First-principles data

We ran BLYP on Hf3ZrO8 (Amm2) and found that its volume of the unit cell (24 atoms) is 284.1 Å³.
When Ba$_{2}$PI (#166) is calculated with GGA-PBEsol, the unit cell volume (hexagonal axes, Z = 3) is 468.9 Å³.
We ran r²SCAN on MoSi2-type OsAl$_{2}$ and found that its volume of the conventional unit cell (6 atoms) is 82.70 Å³.
When W$_{4}$Pt$_{4}$AgAu$_{3}$ (#107) is calculated with EAM (force field) (remark: doubtful: it relaxed to a cell whose proportions differ from the given one's by over 8%), the volume of the conventional unit cell is 394.1 Å³ and the number of formula units Z is 2.
When SnCdSe$_{2}$ (#156) is calculated with r²SCAN+rVV10, the volume of the unit cell is 247.0 Å³, the number of atoms in the cell is 8 and the volume per atom is 30.88 Å³.
When KSnSbI$_{6}$ (#149) is calculated with r²SCAN+rVV10, the conventional cell volume is 399.6 Å³, the number of formula units Z is 1 and the volume per atom is 44.40 Å³.
When Mg$_{5}$Pd$_{6}$Bi (#65) is calculated with r²SCAN, the cell volume V (24 atoms) is 398.6 Å³.
We ran PET-OMat-S (machine-learned potential) on Hf$_{3}$P$_{2}$Se$_{2}$S (#38) and found that its unit cell volume is 328.0 Å³ and its number of formula units Z is 2.
When h-BN (P63/mmc) is calculated with LDA, the cell volume (Z = 2) is 34.82 Å³.
When Rb$_{3}$NaAg$_{2}$Bi$_{2}$ (#6) is calculated with LDA, the unit-cell volume is 267.1 Å³ and the number of formula units Z is 1.
When Ba3NAs (P63/mmc) is calculated with r²SCAN+SOC, the cell volume V is 305.3 Å³ and the number of atoms in the cell is 10.
When Ca$_{2}$Sc$_{3}$Pt$_{4}$ (#14) is calculated with r²SCAN, the conventional cell volume (Z = 2) is 374.4 Å³.
We ran r²SCAN+D4 on La$_{3}$PSeS (#5) and found that its volume of the unit cell (Z = 2) is 324.6 Å³ and its volume per atom is 27.05 Å³.
We ran MACE-MPA-0 (machine-learned potential) on Co2Pt2CuAl (P4mm) and found that its unit-cell volume (6 atoms) is 78.47 Å³.
When BaCu$_{2}$O$_{2}$ (#141) is calculated with HSE, the unit cell volume (20 atoms) is 333.2 Å³ and the volume per atom is 16.66 Å³.
We ran r²SCAN+rVV10 on NiIr$_{3}$ (#139) and found that its unit cell volume is 106.4 Å³ and its number of atoms in the cell is 8.
We ran r²SCAN+rVV10 on NaBa$_{2}$LaPt$_{2}$Zn$_{2}$C$_{12}$ (#164) and found that its unit cell volume (20 atoms) is 297.8 Å³ and its volume per atom is 14.89 Å³.
We ran PET-OMAD-S (machine-learned potential) on CaLa$_{2}$Pd (#62) and found that its unit cell volume (Z = 4) is 476.8 Å³.
We ran r²SCAN on orthorhombic lanthanum indate and found that its unit cell volume (Z = 4) is 281.6 Å³.
When Li$_{3}$N (lithium nitride) (#194) is calculated with HSE06+D3, the volume of the unit cell is 60.40 Å³ and the number of atoms in the cell is 8.
We ran GFN1-xTB (tight binding) on Bi$_{3}$PTe$_{6}$ (#160) and found that its unit-cell volume (hexagonal axes, 30 atoms) is 834.1 Å³ and its volume per atom is 27.80 Å³.
When InGa$_{4}$As$_{3}$Sb$_{2}$ (#44) is calculated with GGA-PBEsol, the unit cell volume is 521.9 Å³ and the number of atoms in the cell is 20.
We ran GGA-PBE on CrFeO$_{3}$ (#161) and found that its conventional cell volume (hexagonal axes, 30 atoms) is 296.9 Å³.
When stannite-type Cu$_{2}$HgGeTe$_{4}$ is calculated with HSE, the conventional cell volume is 460.6 Å³ and the number of atoms in the cell is 16.
We ran HSE on Cs$_{2}$Rb$_{2}$BeP$_{2}$ (#166) and found that its volume of the unit cell (hexagonal axes) is 813.7 Å³ and its number of atoms in the cell is 21.
When ordered MoGe$_{0.5}$Si$_{1.5}$ (#99) is calculated with GGA-PBE, the volume of the conventional unit cell (6 atoms) is 84.21 Å³ and the volume per atom is 14.04 Å³.
When LuRuSn (#129) is calculated with PET-OMat-S (machine-learned potential), the volume of the conventional unit cell is 133.5 Å³ and the number of atoms in the cell is 6.
When K2Ag3Mn3Te6 (Imm2) is calculated with r²SCAN+rVV10, the cell volume V (28 atoms) is 860.4 Å³.
We ran LDA on NpRh$_{3}$ (#166) and found that its conventional cell volume (hexagonal axes) is 181.9 Å³, its number of atoms in the cell is 12 and its volume per atom is 15.16 Å³.
We ran optB88-vdW on InSc2AlN4 (P3m1) and found that its cell volume V (8 atoms) is 111.3 Å³.
We ran r²SCAN+rVV10 on TlIn$_{2}$PuI$_{6}$ (#146) and found that its conventional cell volume (hexagonal axes, Z = 3) is 1355 Å³.
When CdP4 (P21/c) is calculated with GGA-PBEsol, the unit cell volume (Z = 2) is 201.1 Å³.